Computed values

Crystal  Space group  System  Functional  Remark  Result
hexagonal Sc₆RuSn₂  P6̄2m  -  r²SCAN  -  V/N 23 A^3/atom
monoclinic SrErF₅  C2/c  -  r²SCAN  -  me* along b 0.67 m₀; effective mass of electrons normal to the (100) plane 0.70 m₀; electron mass parallel to the c-axis 0.84 m₀
rhombohedral NaCaTeI  R3m  -  PET-OMAD-S (machine-learned potential)  -  lowest Γ-point phonon frequency excluding acoustic modes (imaginary reported as negative) 54.78 1/cm; mean κ_lat (T = 300 K) 0.969 W/(m·K); κ_lat ⊥ c at 300 K 1.146 W/(m·K); lattice thermal conductivity in the c direction at 300 K 0.616 W/(m·K); average lattice thermal conductivity of the isotopically pure crystal at 300 K 0.972 W/(m·K)
tetragonal CuAg₂Au  P4mm  -  r²SCAN  -  CIELAB lightness L* 89; a* 5; CIE b* 18; C* 19
rhombohedral Mg₂CoZn₃  R3̄m  sheared by +3.6% between the [112̄0] and [11̄00] axes  HSE  -  DOS near EF (about ±0.2 eV) 0.429 states/eV per atom; E_strain 2.653 meV atom⁻¹; shearing stress (τ) 1.644 GPa
ZrO₂ (zirconium dioxide)  -  migration of the He interstitial, monoclinic, q=0  HSE  this method missed its lab check  hopping barrier within the (1 0 0) plane 1.55 eV
trigonal CuGaAs₂Se₆  P3̄1c  -  DFT-LDA  doubtful: it includes the strain energy of another functional's geometry  enthalpy of formation 0.0 eV atom⁻¹
orthorhombic VMnGa₅  Cmmm  -  r2SCAN+DMFT at 600 K with a fixed double counting, paramagnetic, with an assumed rate for phonons  -  DMFT-calculated specific electrical resistance at 600 K 184 μΩ·cm; Seebeck coefficient S of the paramagnetic phase at T = 600 K from DMFT 0.0 μV/K
tetragonal LaRuSi₃  I4mm  -  r2SCAN+rVV10  -  V/N 18 A^3/atom
cubic LaAlO₃(110) on top of rhombohedral Sr₂NBr(0001)  -  -  r2SCAN+rVV10  -  ideal work of separation 0.60 J/m²; minimum distance across the interface d_min 2.49 angstrom; interfacial dipole -0.64 eV
RhGe4  P3121  -  r²SCAN  -  main component Vzz of the EFG tensor at Rh 1.87 ×10²¹ V/m²; asymmetry parameter of the electric field gradient at Rh 0.83
monoclinic Ta₄Ge₃Sn  Pm  -  GGA-PBEsol  -  lowest Γ-point phonon frequency excluding acoustic modes (imaginary reported as negative) -79.11 1/cm
olivine LiFeAsO4  Pnma  -  r2SCAN+U  -  elastic stiffness C11 137 GPa; elastic stiffness C12 62.1 GPa; elastic stiffness C13 54.3 GPa; elastic stiffness C22 177 GPa; elastic stiffness C23 42.7 GPa; elastic stiffness C33 176 GPa
C4H8BNaO4  C2/c  -  r2SCAN+rVV10  -  me* 1.50 m₀
orthorhombic CaB₂O₄(101) on top of cubic BaS(100)  -  -  r2SCAN+rVV10  -  ideal work of separation 0.406 J/m²; minimum distance across the interface d_min 2.12 angstrom; interfacial dipole 0.739 eV
triclinic C₁₂H₂₂B₁₂Cl₁₂N₄  P1̄  -  r2SCAN+rVV10  -  electron DOS mass mde 1.1 m₀; Nc at 300 K 2.7e+19 cm^-3; CB1–CB2 separation 0.90 eV; hole effective mass mp* 6.7 m₀; valence-band density-of-states effective mass 5.8 m₀; valence band effective density of states Nv at 300 K 3.5e+20 cm^-3